First-principles data

CrP₂O₇ (space group P2₁, no. 4) was studied in r²SCAN+U and HSE06, where its highest polar longitudinal frequency equals 1267 cm-1.
ZnAs₂ (space group P4₃2₁2, no. 96) was studied in r2SCAN, where its electron effective mass equals 0.66 m_e. Experiment gives ZnAs2 (monoclinic, P21/c) an electron mass of 0.35 m_e.
Within r2SCAN, Sc₄BC (space group Imma, no. 74) (1/1 SL) is found to have a formation energy of -0.35 eV/atom.
Within r2SCAN, Pd₈InSb₂ (space group Cm, no. 8) is found to have an electrons per atom (filled shells, Sb 5s) of 1.5, a band centre from the Fermi level (filled shells, Sb 5s) of -10.43 eV, an electrons per atom (filled shells, Sb 5p) of 3.2 and a band centre from the Fermi level (filled shells, Sb 5p) of -4.48 eV.
Electron transport in Mg₃SeS₂ (space group Cc, no. 9) was studied in HSE06 + spin-orbit coupling, where its highest power factor over relaxation time (300 K) equals 4.9 ×10¹⁰ W/(m K² s), its highest power factor over relaxation time (600 K) equals 17 ×10¹⁰ W/(m K² s) and its highest power factor over relaxation time (900 K) equals 33 ×10¹⁰ W/(m K² s).
Within r2SCAN, Rb6Be8O11 (space group P-1) is found to have an electron effective mass of 0.52 m_e.
Within r2SCAN, Mg2Pd2In (space group R-3m) is found to have a states at the Fermi level per eV per atom of its element (Pd 4d) of 0.22, a states at the Fermi level per eV per atom of its element (In 5s) of 0.057 and a states at the Fermi level per eV per atom of its element (In 5p) of 0.72.
Within r²SCAN-L, Mn2CoAl3 (space group P4/mmm) (+3% biaxial strain in the (001) plane) is found to have a magnetic moment of 0.60 μB/atom.
K₃NaZn₂F₈ (space group P3̄m1, no. 164) was studied in r²SCAN + spin-orbit coupling, where its valence spin splitting equals 0.00 meV, its valence spin splitting coefficient α equals 0.00 eV Å, its conduction spin splitting equals 0.00 meV and its conduction spin splitting coefficient α equals 0.00 eV Å.
Within HSE06, NiGa2O4 (space group P4122) is found to have a sizes of the largest moments within atomic spheres (Ni) of 1.70 μB.
Within r2SCAN, Sc₈Ge₃Te₄S (space group R3̄m, no. 166) is found to have a shear modulus of 49.5 GPa, a Young's modulus of 122 GPa, a Poisson ratio of 0.23, a density of 5.08 g/cm³, a hydrostatic bulk modulus of 74.9 GPa and a universal anisotropy index of 0.40.
MgPtZn₂ (space group Fm3̄m, no. 225) was studied in r2SCAN, where its absorption of a small sphere in water (400 to 700 nm) equals 30 μm²/μm³ and its absorption of a small sphere in water (700 to 1350 nm) equals 1.3 μm²/μm³.